{"compound": "orthorhombic BaI2", "space_group": "No. 62", "method": "GGA-PBE", "cell volume V (12 atoms) [Å³]": 531.8}